Computed values

formula; theory; unit cell volume [Å³]; number of atoms in the cell
stannite CdAg₂GeSe₄; DFT-PBEsol; 411.2; 16